compound, symmetry, functional, result
Co3FeMnNi3, P4mm, PET-OMat-S (machine-learned potential), volume of the unit cell 88.67 Å³; number of atoms in the cell 8
Ca2CoNi2Al, Cmcm, GGA-PBE, volume of the unit cell (Z = 4) 398.6 Å³